Calculations on beta-GaS (space group P63/mmc) with AMSET without the carriers' screening of phonons (r2SCAN's bands fitted to HSE06's, with spin-orbit coupling) yield a Fröhlich scattering fraction for electrons in the impurity-free crystal at 600 K of 90 %, a thermoelectric power factor (PF) anisotropy ratio, best/worst axis, with electron doping optimised for the best axis (AMSET, T = 600 K) of 1.4, a maximum n-type power factor along the best axis at 600 K (AMSET) of 26.3 μW/(cm K²), an electrical conductivity σ calculated with AMSET for 10¹⁹ cm⁻³ electron doping at 600 K of 41 S/cm and an electron mobility at n = 10¹⁹ cm⁻³ and 600 K (AMSET) of 26 cm2/V·s.